First-principles data

BaSr2S3 [#71] | DD-RSH-CAM | calculated E_g^dir: 3.458 eV